According to r2SCAN, C in an interstitial position in Zr₃Y₅N₈ in R3̄m, no. 166 has a binding energy of an extra carbon atom to the host lattice of -3.44 eV, a volume change on inserting one C atom of 13.7 Å3 and a difference in total cell magnetic moment (with minus without one interstitial C atom) of 0.00 μ_B.